Computed values

Q: What does r2SCAN+rVV10 give for BaAsSe3 (P21/c)?
A: The energy above hull is 11 meV/atom, the cohesive energy is 3.77 eV/atom and the density is 4.96 g/cm³.

Q: What does r2SCAN meta-GGA give for orthorhombic CsRb2PtO4 (Immm, #71)?
A: The energy above hull is 0.0 meV/atom, the cohesive energy is 3.61 eV/atom, the density is 5.42 g/cm³ and the formation energy with spin-orbit coupling is -1.214 eV/atom.

Q: What does r2SCAN+rVV10 give for monoclinic C13H14N4S (Pc, #7)?
A: The energy above hull is 192 meV/atom, the cohesive energy is 4.88 eV/atom and the density is 1.41 g/cm³.

Task: estimate the r2SCAN meta-GGA result for orthorhombic Bi2O3 (Pbcn, #60).
Answer: energy above hull 6 meV/atom, cohesive energy 3.89 eV/atom, density 8.78 g/cm³ and formation energy with spin-orbit coupling -1.109 eV/atom
Experiment gives Bi2O3 (P21/c) a cohesive energy of 1735.6 kJ/mol (298 K, standard enthalpy of atomisation). Experiment gives Bi2O3 (bismite, P21/c) a density of 9.37 g/cm³. Experiment gives Bi2O3 (monoclinic, P21/c) a formation enthalpy of -574 kJ/mol (298 K).

Q: What does r2SCAN meta-GGA give for orthorhombic SrLuCuSe2S (Cmcm, #63)?
A: The energy above hull is 0.0 meV/atom, the cohesive energy is 4.82 eV/atom and the density is 6.33 g/cm³.

Task: estimate the r2SCAN meta-GGA result for tetragonal K4AtO5 (I4, #79).
Answer: energy above hull 19 meV/atom, density 3.98 g/cm³ and formation energy with spin-orbit coupling -1.180 eV/atom

Task: estimate the r2SCAN+rVV10 result for Fr2KTbI6 (Fm-3m) (remark: 4f levels left out).
Answer: energy above hull 32 meV/atom, density 4.74 g/cm³ and formation energy with spin-orbit coupling -1.667 eV/atom

Task: estimate the r2SCAN+U result for monoclinic CaFeGe2O6 (P21/c, #14).
Answer: energy above hull 24 meV/atom and density 4.69 g/cm³

Q: What does r2SCAN meta-GGA give for orthorhombic Sr3Sn2O7 (Cmcm, #63)?
A: The energy above hull is 1 meV/atom, the cohesive energy is 5.22 eV/atom, the density is 5.97 g/cm³ and the formation energy with spin-orbit coupling is -2.570 eV/atom.

Q: What does r2SCAN meta-GGA give for trigonal KTlTeO3 (P-3, #147)?
A: The energy above hull is 26 meV/atom, the cohesive energy is 3.58 eV/atom, the density is 5.58 g/cm³ and the formation energy with spin-orbit coupling is -1.251 eV/atom.

Task: estimate the r2SCAN+rVV10 result for monoclinic C13H14BrNO (P21, #4).
Answer: energy above hull 210 meV/atom, cohesive energy 4.84 eV/atom and density 1.60 g/cm³

Task: estimate the r2SCAN meta-GGA result for Cs2FeCr(CN)6 (Fm-3m).
Answer: energy above hull 43 meV/atom, cohesive energy 5.51 eV/atom and density 3.38 g/cm³

Task: estimate the r2SCAN meta-GGA result for triclinic LiAg2PbF8 (P1, #1).
Answer: energy above hull 40 meV/atom, cohesive energy 3.37 eV/atom, density 6.01 g/cm³ and formation energy with spin-orbit coupling -1.912 eV/atom

Task: estimate the r2SCAN+rVV10 result for GaPSe4 (P222).
Answer: energy above hull 45 meV/atom, cohesive energy 3.20 eV/atom and density 4.11 g/cm³

Task: estimate the r2SCAN+rVV10 result for Sr2SnSe5 (P21212).
Answer: energy above hull 0.0 meV/atom, cohesive energy 4.00 eV/atom, density 5.30 g/cm³ and formation energy with spin-orbit coupling -1.392 eV/atom
In experiments on Sr2SnSe5 (P21212), the density is 5.34 g/cm³ (orthorhombic, 200 K, calculated from X-ray cell).

Q: What does r2SCAN+rVV10 give for rhombohedral AcHBrCl (R3m, #160)?
A: The energy above hull is 9 meV/atom, the cohesive energy is 4.26 eV/atom, the density is 5.46 g/cm³ and the formation energy with spin-orbit coupling is -2.014 eV/atom.

Task: estimate the r2SCAN+rVV10 result for triclinic KRuH2Cl8 (P-1, #2).
Answer: energy above hull 6 meV/atom, cohesive energy 2.87 eV/atom and density 2.63 g/cm³

Task: estimate the r2SCAN+U+rVV10 result for TlWH2Cl8 (P-1).
Answer: energy above hull 13 meV/atom and density 4.06 g/cm³

Task: estimate the r2SCAN meta-GGA result for BiTa2O6F (Imma).
Answer: energy above hull 75 meV/atom, cohesive energy 6.31 eV/atom, density 7.97 g/cm³ and formation energy with spin-orbit coupling -2.634 eV/atom

Q: What does r2SCAN meta-GGA give for monoclinic Li4BeO3 (Cc, #9)?
A: The energy above hull is 29 meV/atom, the cohesive energy is 4.54 eV/atom and the density is 2.05 g/cm³.

Task: estimate the r2SCAN+U result for orthorhombic Ra4CaCu2O6(CO3) (Amm2, #38).
Answer: energy above hull 0.0 meV/atom, density 7.13 g/cm³ and formation energy with spin-orbit coupling -2.290 eV/atom

Task: estimate the r2SCAN meta-GGA result for monoclinic SrCu2(TeO3)2Cl2 (P21, #4).
Answer: energy above hull 0.0 meV/atom, cohesive energy 4.01 eV/atom, density 4.88 g/cm³ and formation energy with spin-orbit coupling -1.406 eV/atom

Task: estimate the r2SCAN meta-GGA result for tetragonal Li4RaN2 (I41/amd, #141).
Answer: energy above hull 16 meV/atom, cohesive energy 2.90 eV/atom, density 4.33 g/cm³ and formation energy with spin-orbit coupling -0.425 eV/atom

Task: estimate the r2SCAN+rVV10 result for monoclinic Tl3U2PuS6 (C2/m, #12).
Answer: energy above hull 39 meV/atom, cohesive energy 4.83 eV/atom, density 7.86 g/cm³ and formation energy with spin-orbit coupling -1.339 eV/atom